formula  symmetry  functional  unit-cell volume [Å³]  number of formula units Z  volume per atom [Å³]
Mg3Ti2Ru  P4/mmm  PET-OMat-S (machine-learned potential)  113.5  1  18.92